{"compound": "Mg3NF3", "space_group": "#221", "method": "r²SCAN+rVV10", "total spin moment per formula unit [μB]": 0.00}
{"compound": "Na2MnS2", "space_group": "#72", "method": "DFT-r2SCAN", "remark": "not the ground state", "total spin moment per formula unit [μB]": 5.0}
{"compound": "rhombohedral B13C2", "method": "DFT-r2SCAN", "total spin moment per formula unit [μB]": 0.00}
{"compound": "UPtIn", "space_group": "#189", "method": "DFT-HSE06", "remark": "other calculations of this phase find no net moment", "total spin moment per formula unit [μB]": 2.17}
{"compound": "LiPuF6", "space_group": "#148", "method": "r²SCAN+U", "total spin moment per formula unit [μB]": 3.00}
{"compound": "MnFeF6", "space_group": "#148", "method": "BLYP", "remark": "not the ground state", "total spin moment per formula unit [μB]": 8.48}
{"compound": "Na4Cu2Se3", "space_group": "#139", "method": "DFT-HSE06", "total spin moment per formula unit [μB]": 0.00}
{"compound": "Fe4Al", "space_group": "I4/m", "method": "DFT-r2SCAN", "total spin moment per formula unit [μB]": 9.8}
{"compound": "Nb6Mn16Ge7", "space_group": "Fm-3m", "method": "DFT-PBE", "remark": "another spin order may be lower", "total spin moment per formula unit [μB]": 8.87}
{"compound": "zirconium trichloride", "space_group": "#62", "method": "r²SCAN+D4", "total spin moment per formula unit [μB]": 0.00}
{"compound": "NaBi4S7", "space_group": "#164", "method": "r²SCAN+rVV10", "remark": "the magnetic order is undecided", "total spin moment per formula unit [μB]": 0.75}
{"compound": "ZnBe3Te4", "space_group": "#156", "method": "DFT-r2SCAN", "total spin moment per formula unit [μB]": 0.00}
{"compound": "LiI·H2O", "space_group": "#25", "method": "vdW-DF3-opt2", "total spin moment per formula unit [μB]": 0.00}
{"compound": "GdWB", "space_group": "#189", "method": "DFT-r2SCAN", "total spin moment per formula unit [μB]": 0.00}
{"compound": "CsCl-type LuIr", "method": "r²SCAN+D4", "total spin moment per formula unit [μB]": 0.00}
{"compound": "Zr6Ir7Ga16", "space_group": "#225", "method": "DFT-r2SCAN", "total spin moment per formula unit [μB]": 0.00}